Calculated properties

Ga2 Se1 Te1 in #51
functional: HSE06+D3
magnetic moment per formula unit: 0.00 μB

cubic perovskite CsMgH3
functional: r²SCAN
magnetic moment per formula unit: 0.00 μB

Cd1 Hg1 Rh1 in #123
functional: r²SCAN
magnetic moment per formula unit: 0.00 μB

Re2 S7 Se1 Sn2 in #156
functional: optB86b-vdW
remark: another spin order may be lower
magnetic moment per formula unit: 1.72 μB

C1 Cd2 Mn6 N1 in #123
functional: HSE
remark: another spin order may be lower
magnetic moment per formula unit: 21.89 μB

ReP4 in P-1
functional: r²SCAN
magnetic moment per formula unit: 0.00 μB

In3 O6 Sn1 in #206
functional: r²SCAN
magnetic moment per formula unit: 0.00 μB

Sn4 Zr5 in #193
functional: r²SCAN
magnetic moment per formula unit: 0.00 μB